Computed values

| formula | symmetry | functional | remark | result |
|---|---|---|---|---|
| MgSiAsP | I2₁2₁2₁, #24 | r2SCAN meta-GGA | - | cell volume (Z = 4) 353.3 Å³ |
| CaRuFeP₂ | I4̄m2, #119 | TM | - | cell volume (10 atoms) 148.3 Å³ |
| RuIrSi4 | R-3m | PET-OMat-S (machine-learned potential) | doubtful: it relaxed to a cell whose proportions differ from the given one's by over 8% | cell volume (hexagonal axes) 279.7 Å³; number of atoms in the cell 18 |
| wolframite-type MgMoO₄ | - | TPSS | - | cell volume 133.0 Å³; number of formula units Z 2 |
| Ag₆CdGe | P4/mmm, #123 | r2SCAN meta-GGA | - | cell volume (Z = 1) 140.9 Å³ |
| Fe₃GeTe₂ | P6₃/mmc, #194 | r2SCAN meta-GGA | - | cell volume (Z = 2) 243.2 Å³ |
| AgCuAl₃ | Imm2, #44 | PET-OMat-S (machine-learned potential) | - | cell volume (Z = 2) 155.3 Å³; volume per atom 15.53 Å³ |
| zinc blende CdTe | F4̄3m, #216 | Stillinger-Weber (force field) | - | cell volume (Z = 4) 271.9 Å³ |
| Nb5Zn | P4/mmm | WC | - | cell volume 103.1 Å³; number of atoms in the cell 6; volume per atom 17.18 Å³ |
| LaZrCo₂Pb₂ | P3̄m1, #164 | HSEsol | - | cell volume (Z = 1) 125.8 Å³; volume per atom 20.97 Å³ |
| α-quartz SiO2 | P3121 | non-SCC DFTB (tight binding) | - | cell volume (Z = 3) 110.7 Å³ |
| alpha-AgGaO2 | R-3m | PET-OMat-S (machine-learned potential) | - | cell volume (hexagonal axes) 150.1 Å³; number of formula units Z 3 |